{"formula": "monoclinic Cd5MgS6", "sg": "Cm, monoclinic", "case": "biaxially strained by -3.6% in the (010) plane", "xc": "r2SCAN", "frequency of the lowest Γ-point optical mode (negative values denote imaginary frequencies) [1/cm]": 39.58, "average electronic part of the relative permittivity": 5.162, "long-wavelength index of refraction (isotropic average)": 2.272}